Simulation summary

- Y2SeS2 (Immm, orthorhombic), n-type carriers: HSE06+SOC highest power factor over relaxation time (300 K) 6.3 ×10¹⁰ W/(m K² s), highest power factor over relaxation time (600 K) 22 ×10¹⁰ W/(m K² s), highest power factor over relaxation time (900 K) 43 ×10¹⁰ W/(m K² s)
- LaSiO3F (P-62c, hexagonal), hole transport: HSE06+SOC highest power factor over relaxation time (300 K) 14 ×10¹⁰ W/(m K² s), highest power factor over relaxation time (600 K) 28 ×10¹⁰ W/(m K² s), highest power factor over relaxation time (900 K) 30 ×10¹⁰ W/(m K² s)
- BaAu2GeSe2S2 (C2), electrons: r2SCAN+SOC (remark: The undoped crystal's own electrons and holes change the coefficient by 10 μV/K or more up to 10¹⁸ per cm³ at 900 K, and the second set's often at heavier doping and lower temperature too. Those values hang on the gap, and on giving electrons and holes the same relaxation time. r2SCAN usually makes a gap too narrow. HSE06 gives these bands a gap of 1.38 eV) highest power factor over relaxation time (with a coefficient of at least 100 microvolt per K, 300 K) 5.3 ×10¹⁰ W/(m K² s)
- CaTa2O11P2 (C2/c, monoclinic), n-type carriers: HSE06+SOC highest power factor over relaxation time (300 K) 12 ×10¹⁰ W/(m K² s), highest power factor over relaxation time (600 K) 20 ×10¹⁰ W/(m K² s), highest power factor over relaxation time (900 K) 25 ×10¹⁰ W/(m K² s)
- tetraindium triselenide (Pnnm, orthorhombic), hole transport: HSE06+SOC highest power factor over relaxation time (300 K) 3.3 ×10¹⁰ W/(m K² s), highest power factor over relaxation time (600 K) 6.8 ×10¹⁰ W/(m K² s), highest power factor over relaxation time (900 K) 11 ×10¹⁰ W/(m K² s)
- Na3AgS2 (Ibam), holes: HSE06+SOC highest power factor over relaxation time (300 K) 13 ×10¹⁰ W/(m K² s), highest power factor over relaxation time (600 K) 22 ×10¹⁰ W/(m K² s), highest power factor over relaxation time (900 K) 27 ×10¹⁰ W/(m K² s)
- LiRb2AsO4 (Cmc2_1, orthorhombic), hole transport: HSE06+SOC (remark: The holes are so heavy that they may hop rather than move in bands, which the calculation assumes) highest power factor over relaxation time (300 K) 12 ×10¹⁰ W/(m K² s), highest power factor over relaxation time (600 K) 14 ×10¹⁰ W/(m K² s), highest power factor over relaxation time (900 K) 13 ×10¹⁰ W/(m K² s)
- TlPt5As (P4/mmm, tetragonal), hole transport: r2SCAN+SOC (remark: The undoped crystal's own electrons and holes change the coefficient by 10 μV/K or more up to 10²⁰ per cm³ at 300 K, up to 10²¹ at 600 K and up to 10²¹ at 900 K, and the second set's often at heavier doping and lower temperature too. Those values, of which some even have their sign reversed, hang on the overlap, and on giving electrons and holes the same relaxation time. r2SCAN can close a real gap. HSE06 gives these bands no gap) highest power factor over relaxation time (300 K) 0.24 ×10¹⁰ W/(m K² s), highest power factor over relaxation time (600 K) 0.52 ×10¹⁰ W/(m K² s), highest power factor over relaxation time (900 K) 0.31 ×10¹⁰ W/(m K² s)
- La2ReO5 (I4/m), electrons: r2SCAN+SOC (remark: The undoped crystal's own electrons and holes change the coefficient by 10 μV/K or more up to 10¹⁹ per cm³ at 900 K, and the second set's often at heavier doping and lower temperature too. Those values, of which some even have their sign reversed, hang on the gap, and on giving electrons and holes the same relaxation time. r2SCAN usually makes a gap too narrow. HSE06 gives these bands a gap of 1.98 eV) highest power factor over relaxation time (300 K) 8.4 ×10¹⁰ W/(m K² s), highest power factor over relaxation time (600 K) 7.2 ×10¹⁰ W/(m K² s), highest power factor over relaxation time (900 K) 7.6 ×10¹⁰ W/(m K² s)
- GaNi2Zr2Sb (I-42d, tetragonal), hole transport: HSE06+SOC highest power factor over relaxation time (300 K) 22 ×10¹⁰ W/(m K² s), highest power factor over relaxation time (600 K) 47 ×10¹⁰ W/(m K² s), highest power factor over relaxation time (900 K) 61 ×10¹⁰ W/(m K² s)
- lanthanum fluorocarbonate (P-62m, hexagonal), n-type carriers: r2SCAN+SOC (remark: The electrons are so heavy that they may hop rather than move in bands, which the calculation assumes) highest power factor over relaxation time (300 K) 3.4 ×10¹⁰ W/(m K² s), highest power factor over relaxation time (600 K) 2.6 ×10¹⁰ W/(m K² s), highest power factor over relaxation time (900 K) 1.8 ×10¹⁰ W/(m K² s)
- YRbCs2F6 (Fm-3m, cubic), hole transport: r2SCAN+SOC highest power factor over relaxation time (300 K) 28 ×10¹⁰ W/(m K² s), highest power factor over relaxation time (600 K) 28 ×10¹⁰ W/(m K² s), highest power factor over relaxation time (900 K) 25 ×10¹⁰ W/(m K² s)
- ScCuSb2S5 (Cmc2_1, orthorhombic), n-type carriers: r2SCAN+SOC (remark: The undoped crystal's own electrons and holes change the coefficient by 10 μV/K or more up to 10¹⁸ per cm³ at 900 K, and the second set's often at heavier doping and lower temperature too. Those values hang on the gap, and on giving electrons and holes the same relaxation time. r2SCAN usually makes a gap too narrow. HSE06 gives these bands a gap of 1.53 eV) highest power factor over relaxation time (300 K) 6.0 ×10¹⁰ W/(m K² s), highest power factor over relaxation time (600 K) 18 ×10¹⁰ W/(m K² s), highest power factor over relaxation time (900 K) 29 ×10¹⁰ W/(m K² s)
- HfAsO4F (C2/m, monoclinic), n-type carriers: HSE06+SOC highest power factor over relaxation time (with a coefficient of at least 100 microvolt per K, 300 K) 9.7 ×10¹⁰ W/(m K² s)
- Ba3ZnON2 (P4/mmm), electrons: r2SCAN+SOC (remark: The undoped crystal's own electrons and holes change the coefficient by 10 μV/K or more up to 10¹⁸ per cm³ at 600 K and up to 10¹⁹ at 900 K, and the second set's often at heavier doping and lower temperature too. Those values hang on the gap, and on giving electrons and holes the same relaxation time. r2SCAN usually makes a gap too narrow. HSE06 gives these bands a gap of 1.21 eV) highest power factor over relaxation time (with a coefficient of at least 100 microvolt per K, 600 K) 24 ×10¹⁰ W/(m K² s)
- ZnCaBaSb2 (Cmc2_1, orthorhombic), n-type carriers: r2SCAN+SOC (remark: The undoped crystal's own electrons and holes change the coefficient by 10 μV/K or more up to 10¹⁸ per cm³ at 300 K, up to 10¹⁹ at 600 K and up to 10¹⁹ at 900 K, and the second set's often at heavier doping and lower temperature too. Those values hang on the gap, and on giving electrons and holes the same relaxation time. r2SCAN usually makes a gap too narrow. HSE06 gives these bands a gap of 0.36 eV) highest power factor over relaxation time (with a coefficient of at least 100 microvolt per K, 900 K) 18 ×10¹⁰ W/(m K² s)
- Ba2SrMoO6 (I4/m), electrons: HSE06+SOC highest power factor over relaxation time (with a coefficient of at least 100 microvolt per K, 300 K) 11 ×10¹⁰ W/(m K² s)
- phosphorus oxynitride (Cc, monoclinic), n-type carriers: HSE06+SOC highest power factor over relaxation time (300 K) 4.5 ×10¹⁰ W/(m K² s), highest power factor over relaxation time (600 K) 13 ×10¹⁰ W/(m K² s), highest power factor over relaxation time (900 K) 26 ×10¹⁰ W/(m K² s)
- CAS2 (P2_1, monoclinic), n-type carriers: HSE06+SOC highest power factor over relaxation time (300 K) 3.0 ×10¹⁰ W/(m K² s), highest power factor over relaxation time (600 K) 8.1 ×10¹⁰ W/(m K² s), highest power factor over relaxation time (900 K) 15 ×10¹⁰ W/(m K² s)
- GaCd2AgSe4 (I-42m, tetragonal), hole transport: HSE06+SOC highest power factor over relaxation time (300 K) 7.6 ×10¹⁰ W/(m K² s), highest power factor over relaxation time (600 K) 24 ×10¹⁰ W/(m K² s), highest power factor over relaxation time (900 K) 39 ×10¹⁰ W/(m K² s)
- antiferroelectric sodium cyanide (Pmmn, orthorhombic), n-type carriers: r2SCAN+SOC highest power factor over relaxation time (300 K) 36 ×10¹⁰ W/(m K² s), highest power factor over relaxation time (600 K) 68 ×10¹⁰ W/(m K² s), highest power factor over relaxation time (900 K) 87 ×10¹⁰ W/(m K² s)
- TaBi3O7 (C222_1, orthorhombic), n-type carriers: r2SCAN+SOC highest power factor over relaxation time (300 K) 12 ×10¹⁰ W/(m K² s), highest power factor over relaxation time (600 K) 21 ×10¹⁰ W/(m K² s), highest power factor over relaxation time (900 K) 24 ×10¹⁰ W/(m K² s)
- PdCa2BaO5 (Immm, orthorhombic), n-type carriers: HSE06+SOC highest power factor over relaxation time (300 K) 28 ×10¹⁰ W/(m K² s), highest power factor over relaxation time (600 K) 61 ×10¹⁰ W/(m K² s), highest power factor over relaxation time (900 K) 86 ×10¹⁰ W/(m K² s)
- K2NiF4-type strontium orthostannate (I4/mmm, tetragonal), hole transport: r2SCAN+SOC highest power factor over relaxation time (300 K) 14 ×10¹⁰ W/(m K² s), highest power factor over relaxation time (600 K) 23 ×10¹⁰ W/(m K² s), highest power factor over relaxation time (900 K) 28 ×10¹⁰ W/(m K² s)
- ZnCu2GeSe2S2 (Pmn2_1, orthorhombic), hole transport: r2SCAN+SOC (remark: The undoped crystal's own electrons and holes change the coefficient by 10 μV/K or more up to 10¹⁸ per cm³ at 600 K and up to 10¹⁹ at 900 K, and the second set's often at heavier doping and lower temperature too. Those values, of which some even have their sign reversed, hang on the gap, and on giving electrons and holes the same relaxation time. r2SCAN usually makes a gap too narrow. HSE06 gives these bands a gap of 1.45 eV) highest power factor over relaxation time (with a coefficient of at least 100 microvolt per K, 300 K) 4.4 ×10¹⁰ W/(m K² s)
- CuYCaSe3 (Cmcm, orthorhombic), hole transport: r2SCAN+SOC highest power factor over relaxation time (with a coefficient of at least 100 microvolt per K, 300 K) 6.4 ×10¹⁰ W/(m K² s)
- Sc2VO8As (I-4m2, tetragonal), n-type carriers: HSE06+SOC highest power factor over relaxation time (300 K) 5.2 ×10¹⁰ W/(m K² s), highest power factor over relaxation time (600 K) 12 ×10¹⁰ W/(m K² s), highest power factor over relaxation time (900 K) 18 ×10¹⁰ W/(m K² s)
- AlAuS2 (P6_3/mmc, hexagonal), n-type carriers: r2SCAN+SOC highest power factor over relaxation time (300 K) 7.0 ×10¹⁰ W/(m K² s), highest power factor over relaxation time (600 K) 20 ×10¹⁰ W/(m K² s), highest power factor over relaxation time (900 K) 36 ×10¹⁰ W/(m K² s)
- WLaBO6 (P2_1, monoclinic), n-type carriers: r2SCAN+SOC highest power factor over relaxation time (300 K) 12 ×10¹⁰ W/(m K² s), highest power factor over relaxation time (600 K) 22 ×10¹⁰ W/(m K² s), highest power factor over relaxation time (900 K) 29 ×10¹⁰ W/(m K² s)
- TiZrCa2Si2O10 (P-1, triclinic), hole transport: r2SCAN+SOC highest power factor over relaxation time (300 K) 13 ×10¹⁰ W/(m K² s), highest power factor over relaxation time (600 K) 25 ×10¹⁰ W/(m K² s), highest power factor over relaxation time (900 K) 28 ×10¹⁰ W/(m K² s)
- CaFe2O4-type strontium yttrium oxide, n-type carriers: HSE06+SOC highest power factor over relaxation time (300 K) 4.0 ×10¹⁰ W/(m K² s), highest power factor over relaxation time (600 K) 11 ×10¹⁰ W/(m K² s), highest power factor over relaxation time (900 K) 19 ×10¹⁰ W/(m K² s)
- In2BaO4 (P2_1/c, monoclinic), hole transport: DFT-HSE06 highest power factor over relaxation time (300 K) 11 ×10¹⁰ W/(m K² s), highest power factor over relaxation time (600 K) 12 ×10¹⁰ W/(m K² s), highest power factor over relaxation time (900 K) 12 ×10¹⁰ W/(m K² s)